Simulation summary

rigid-ion Morse (force field) run on Sr₃Zr₂O₇ (No. 139) finished: cell volume = 365.4 Å³, number of atoms in the cell = 24
r2SCAN run on AgF₂ (No. 64) finished: cell volume = 167.4 Å³, number of formula units Z = 4
r2SCANh run on CaHgO2 (R-3m) finished: cell volume (hexagonal axes) = 206.2 Å³, number of atoms in the cell = 12
r2SCAN+rVV10 run on Rb₂Pt₃O₈ (No. 51) finished: cell volume = 413.9 Å³, number of formula units Z = 2
vdW-DF-cx run on Zr₄HgC₂Bi (No. 187) finished: cell volume = 143.8 Å³, number of atoms in the cell = 8, volume per atom = 17.98 Å³
r2SCAN run on Ti5MoRu4 (P4/mmm) finished: cell volume = 146.7 Å³, number of atoms in the cell = 10, volume per atom = 14.67 Å³
PET-OMAD-S (machine-learned potential) run on CSi₇ (No. 156) finished: cell volume = 139.4 Å³, number of formula units Z = 1
PBE run on PtNi₃AuZn₃ (No. 115) finished: cell volume = 107.2 Å³, number of atoms in the cell = 8